{"compound": "Pt3Mg2Ge", "space_group": "No. 194", "method": "r2SCAN meta-GGA", "energy above the convex hull [meV atom⁻¹]": 36, "atomisation energy per atom [eV/atom]": 4.80, "DOS at the Fermi level [per eV per atom]": 0.31, "band-structure Sommerfeld coefficient γ_band [mJ/(mol K²)]": 4.32, "crystal density [g/cm^3]": 11.83, "spin-orbit-corrected formation energy per atom [eV/atom]": -0.713}
{"compound": "ZnNb5", "space_group": "No. 123", "method": "r2SCAN meta-GGA", "energy above the convex hull [meV atom⁻¹]": 31, "atomisation energy per atom [eV/atom]": 5.64, "DOS at the Fermi level [per eV per atom]": 0.95, "band-structure Sommerfeld coefficient γ_band [mJ/(mol K²)]": 13.44, "crystal density [g/cm^3]": 8.47}
{"compound": "PtRhFe2", "space_group": "No. 47", "method": "r2SCAN meta-GGA", "energy above the convex hull [meV atom⁻¹]": 23, "atomisation energy per atom [eV/atom]": 5.38, "DOS at the Fermi level [per eV per atom]": 0.54, "band-structure Sommerfeld coefficient γ_band [mJ/(mol K²)]": 5.04, "crystal density [g/cm^3]": 12.57, "spin-orbit-corrected formation energy per atom [eV/atom]": -0.257}
{"compound": "Zn3Ti2Zr3", "space_group": "No. 71", "method": "r2SCAN meta-GGA", "energy above the convex hull [meV atom⁻¹]": 34, "atomisation energy per atom [eV/atom]": 4.06, "DOS at the Fermi level [per eV per atom]": 0.57, "band-structure Sommerfeld coefficient γ_band [mJ/(mol K²)]": 10.80, "crystal density [g/cm^3]": 6.43}
{"compound": "LaOsSi", "space_group": "P4/nmm", "method": "r2SCAN meta-GGA", "energy above the convex hull [meV atom⁻¹]": 0.0, "atomisation energy per atom [eV/atom]": 6.28, "DOS at the Fermi level [per eV per atom]": 0.72, "band-structure Sommerfeld coefficient γ_band [mJ/(mol K²)]": 5.13, "crystal density [g/cm^3]": 9.08, "spin-orbit-corrected formation energy per atom [eV/atom]": -0.691}
{"compound": "Co4EuCeSi4", "space_group": "No. 123", "method": "r2SCAN meta-GGA", "energy above the convex hull [meV atom⁻¹]": 8, "atomisation energy per atom [eV/atom]": 5.00, "DOS at the Fermi level [per eV per atom]": 0.64, "band-structure Sommerfeld coefficient γ_band [mJ/(mol K²)]": 15.0, "crystal density [g/cm^3]": 6.93}
{"compound": "Y2CoPdC", "space_group": "P4/mmm", "method": "r2SCAN meta-GGA", "energy above the convex hull [meV atom⁻¹]": 21, "atomisation energy per atom [eV/atom]": 5.51, "DOS at the Fermi level [per eV per atom]": 0.33, "band-structure Sommerfeld coefficient γ_band [mJ/(mol K²)]": 3.95, "crystal density [g/cm^3]": 6.65}
{"compound": "Ga4PtPd3Ba2", "space_group": "No. 115", "method": "r2SCAN meta-GGA", "energy above the convex hull [meV atom⁻¹]": 47, "atomisation energy per atom [eV/atom]": 4.08, "DOS at the Fermi level [per eV per atom]": 0.52, "band-structure Sommerfeld coefficient γ_band [mJ/(mol K²)]": 12.4, "crystal density [g/cm^3]": 8.35, "spin-orbit-corrected formation energy per atom [eV/atom]": -0.728}